DFT results

Compound; Space group; Case; Theory; Sommerfeld coefficient [mJ/(mol K²)]
PdNi2In; P4/mmm; +2% biaxial (001) strain at constant perpendicular cell length; PBEsol+DMFT; 32.552